{"formula": "Sc2Rh4Pt2B", "sg": "I4/mmm", "xc": "r2SCAN", "field gradient Vzz (Sc) [×10²¹ V/m²]": 0.13, "field gradient's asymmetry (Sc)": 0.00, "quadrupole coupling size (Sc) [MHz]": 0.706, "highest NQR line (Sc) [MHz]": 0.151, "field gradient Vzz (Rh) [×10²¹ V/m²]": -2.91}
{"formula": "C20H26O16Zn2", "sg": "P-1", "xc": "r²SCAN+rVV10", "field gradient Vzz (Zn) [×10²¹ V/m²]": -5.54, "field gradient's asymmetry (Zn)": 0.20, "quadrupole coupling size (Zn) [MHz]": 16.4, "highest NQR line (Zn) [MHz]": 4.87}
{"formula": "Ca2(OH)2IBr", "sg": "Cm", "xc": "r2SCAN", "field gradient Vzz (I) [×10²¹ V/m²]": -6.24, "field gradient's asymmetry (I)": 0.99, "quadrupole coupling size (I) [MHz]": 104, "highest NQR line (I) [MHz]": 27.5, "field gradient Vzz (Br) [×10²¹ V/m²]": 0.89, "field gradient's asymmetry (Br)": 0.86}
{"formula": "NaLiTlF5", "sg": "C2/c", "xc": "r2SCAN", "field gradient Vzz (Na) [×10²¹ V/m²]": 1.70, "field gradient's asymmetry (Na)": 0.21, "quadrupole coupling size (Na) [MHz]": 4.28, "highest NQR line (Na) [MHz]": 2.16, "field gradient Vzz (Li) [×10²¹ V/m²]": -0.049, "field gradient's asymmetry (Li)": 0.82}
{"formula": "Cs2CaTa6Cl18", "sg": "R-3", "xc": "r2SCAN", "field gradient Vzz (Cs) [×10²¹ V/m²]": 1.55, "field gradient's asymmetry (Cs)": 0.00, "quadrupole coupling size (Cs) [MHz]": 0.129, "highest NQR line (Cs) [MHz]": 0.028, "field gradient Vzz (Ca) [×10²¹ V/m²]": -0.36, "field gradient's asymmetry (Ca)": 0.00}
{"formula": "Sc2Ir5GeB2", "sg": "P4/mbm", "xc": "r2SCAN", "field gradient Vzz (Sc) [×10²¹ V/m²]": 2.04, "field gradient's asymmetry (Sc)": 0.27, "quadrupole coupling size (Sc) [MHz]": 10.8, "highest NQR line (Sc) [MHz]": 2.31, "field gradient Vzz (Ge) [×10²¹ V/m²]": 4.78, "field gradient's asymmetry (Ge)": 0.00}
{"formula": "Y3Pt3Al", "sg": "Cmcm", "xc": "r2SCAN", "field gradient Vzz (Al) [×10²¹ V/m²]": 3.55, "field gradient's asymmetry (Al)": 0.46, "quadrupole coupling size (Al) [MHz]": 12.6, "highest NQR line (Al) [MHz]": 3.63}
{"formula": "TlBi(SO4)2", "sg": "R-3", "xc": "r2SCAN", "field gradient Vzz (S) [×10²¹ V/m²]": -3.03, "field gradient's asymmetry (S)": 0.00, "quadrupole coupling size (S) [MHz]": 5.09, "highest NQR line (S) [MHz]": 2.54}
{"formula": "BaCaCuGa", "sg": "R3m", "xc": "r²SCAN+rVV10", "field gradient Vzz (Ga) [×10²¹ V/m²]": 6.19, "field gradient's asymmetry (Ga)": 0.00, "quadrupole coupling size (Ga) [MHz]": 25.6, "highest NQR line (Ga) [MHz]": 12.8}
{"formula": "Sc4Rh5Al", "sg": "P4/mmm", "xc": "r2SCAN", "field gradient Vzz (Al) [×10²¹ V/m²]": -0.98, "field gradient's asymmetry (Al)": 0.00, "quadrupole coupling size (Al) [MHz]": 3.46, "highest NQR line (Al) [MHz]": 1.04}
{"formula": "SrLa5Te6", "sg": "C2/m", "xc": "r²SCAN+rVV10", "field gradient Vzz (Sr) [×10²¹ V/m²]": -0.21, "field gradient's asymmetry (Sr)": 0.61, "quadrupole coupling size (Sr) [MHz]": 1.55, "highest NQR line (Sr) [MHz]": 0.251}
{"formula": "Fe4Ni5", "sg": "Immm", "xc": "r2SCAN", "field gradient Vzz (Fe) [×10²¹ V/m²]": 0.91, "field gradient's asymmetry (Fe)": 0.51}
{"formula": "VRu2Pd", "sg": "P4/mmm", "xc": "r2SCAN", "field gradient Vzz (V) [×10²¹ V/m²]": -0.91, "field gradient's asymmetry (V)": 0.00, "quadrupole coupling size (V) [MHz]": 1.15, "highest NQR line (V) [MHz]": 0.246, "field gradient Vzz (Ru) [×10²¹ V/m²]": -1.00, "field gradient's asymmetry (Ru)": 0.00}
{"formula": "Sr2Ag6Zn3", "sg": "R-3c", "xc": "r2SCAN", "field gradient Vzz (Zn) [×10²¹ V/m²]": -2.42, "field gradient's asymmetry (Zn)": 0.65, "quadrupole coupling size (Zn) [MHz]": 7.14, "highest NQR line (Zn) [MHz]": 2.00}
{"formula": "CeCo9Ga4", "sg": "I4/mcm", "xc": "r2SCAN", "field gradient Vzz (Ga) [×10²¹ V/m²]": -4.97, "field gradient's asymmetry (Ga)": 0.40, "quadrupole coupling size (Ga) [MHz]": 20.6, "highest NQR line (Ga) [MHz]": 10.5}
{"formula": "La4RuAu3", "sg": "Pm", "xc": "r2SCAN", "field gradient Vzz (Ru) [×10²¹ V/m²]": -7.76, "field gradient's asymmetry (Ru)": 0.64, "quadrupole coupling size (Ru) [MHz]": 86.3, "highest NQR line (Ru) [MHz]": 24.2}
{"formula": "Y6GeC2S3", "sg": "C2/m", "xc": "r2SCAN", "field gradient Vzz (Ge) [×10²¹ V/m²]": 7.54, "field gradient's asymmetry (Ge)": 0.44, "quadrupole coupling size (Ge) [MHz]": 35.7, "highest NQR line (Ge) [MHz]": 5.86, "field gradient Vzz (C) [×10²¹ V/m²]": 0.35, "field gradient's asymmetry (C)": 0.50}
{"formula": "Zr2GeSi", "sg": "P2_1/m", "xc": "r2SCAN", "field gradient Vzz (Ge) [×10²¹ V/m²]": -5.27, "field gradient's asymmetry (Ge)": 0.12, "quadrupole coupling size (Ge) [MHz]": 25.0, "highest NQR line (Ge) [MHz]": 4.16, "field gradient Vzz (Si) [×10²¹ V/m²]": -2.45, "field gradient's asymmetry (Si)": 0.10}
{"formula": "Ca2AgAl", "sg": "P4/mmm", "xc": "r2SCAN", "field gradient Vzz (Al) [×10²¹ V/m²]": -1.67, "field gradient's asymmetry (Al)": 0.00, "quadrupole coupling size (Al) [MHz]": 5.92, "highest NQR line (Al) [MHz]": 1.77}
{"formula": "Rb3Lu(BO3)2", "sg": "P-3m1", "xc": "r2SCAN", "field gradient Vzz (Lu) [×10²¹ V/m²]": 7.22, "field gradient's asymmetry (Lu)": 0.00, "quadrupole coupling size (Lu) [MHz]": 610, "highest NQR line (Lu) [MHz]": 131, "field gradient Vzz (B) [×10²¹ V/m²]": 2.66, "field gradient's asymmetry (B)": 0.00}
{"formula": "Ba6Au2HI3", "sg": "C2/m", "xc": "r²SCAN+rVV10", "field gradient Vzz (H) [×10²¹ V/m²]": -0.02}
{"formula": "Sc6CrO12", "sg": "R-3", "xc": "r2SCAN", "field gradient Vzz (Sc) [×10²¹ V/m²]": -6.39, "field gradient's asymmetry (Sc)": 0.38, "quadrupole coupling size (Sc) [MHz]": 34.0, "highest NQR line (Sc) [MHz]": 7.17, "field gradient Vzz (Cr) [×10²¹ V/m²]": 1.18, "field gradient's asymmetry (Cr)": 0.00}
{"formula": "CaIrAl", "sg": "Pbcm", "xc": "r2SCAN", "field gradient Vzz (Ca) [×10²¹ V/m²]": -3.31, "field gradient's asymmetry (Ca)": 0.75, "quadrupole coupling size (Ca) [MHz]": 3.27, "highest NQR line (Ca) [MHz]": 0.658, "field gradient Vzz (Al) [×10²¹ V/m²]": -2.97, "field gradient's asymmetry (Al)": 0.75}
{"formula": "CoPd8", "sg": "I4/mmm", "xc": "r2SCAN", "field gradient Vzz (Co) [×10²¹ V/m²]": 0.27, "field gradient's asymmetry (Co)": 0.00, "quadrupole coupling size (Co) [MHz]": 2.76, "highest NQR line (Co) [MHz]": 0.592}